DFT results

1. intermetallic Ti2TaMoCo12 (Fmm2, orthorhombic): PBEsol+DMFT linear specific heat coefficient γ 129.89 mJ/(mol K²)
2. WSeS (P-3m1, trigonal): r²SCAN+rVV10 heat capacity at constant volume (50 K) 12.6 J/(mol K), heat capacity at constant volume (100 K) 34.2 J/(mol K), heat capacity at constant volume (200 K) 57.9 J/(mol K), heat capacity at constant volume (298 K) 66.3 J/(mol K), heat capacity at constant volume (600 K) 72.6 J/(mol K), heat capacity at constant volume (1000 K) 74.1 J/(mol K)
3. yttrium ruthenium tin germanide (Y3RuSn3Ge2) (P-62m, hexagonal), [1-100] axis strained uniaxially by +0.75%: PBEsol+DMFT linear specific heat coefficient γ 11.214 mJ/(mol K²)
4. intermetallic La2Au3Sn6 (Cmcm, orthorhombic): DFT (r2SCAN) convex hull distance ΔE_hull 0.0 meV/atom, cohesive energy Ec 4.00 eV atom⁻¹, Fermi-level density of states 0.39 per eV per atom, bare Sommerfeld coefficient 10.2 mJ/(mol K²), theoretical density 9.28 g/cm3, ΔHf (incl. SOC) -0.582 eV atom⁻¹; vs lab value: Sommerfeld coefficient = 1.18 mJ/(mol K²) (La2Zn3Ge6 type, polycrystal, from C/T fit at 0.4-4 K, specific heat)